Calculations on CaZrTi2O7 (C2, No. 5) with hybrid DFT (HSE06) yield a computed VBM–CBM gap of 5.43 eV.
With hybrid DFT (HSE06), we obtain for Sr2FeO2F2 (I4/mmm, No. 139) (-3.6% uniaxial strain along [110]) (remark: doubtful) a computed VBM–CBM gap of 1.71 eV.
Calculations on TaAg3 (P-6m2, No. 187) with hybrid DFT (HSE06) yield a computed VBM–CBM gap of 0.00 eV.
Calculations on SrNbWTe5 (P1, No. 1) with DFT (r2SCAN) yield a computed VBM–CBM gap of 0.00 eV.